Calculated properties

Compound	Symmetry	Theory	Mean Bader charge on rubidium atoms [e]	Mean Bader charge on antimony atoms [e]	Mean Bader charge on chlorine atoms [e]
Rb3SbCl6	P21/c	r2SCAN+rVV10	0.87	1.71	-0.72